First-principles data

## NdCu₃Fe₄O₁₂ in Im-3
an independent-particle absorption spectrum (r²SCAN+U) results
theoretical maximum solar cell efficiency for a film 100 nm thick: 28.3 %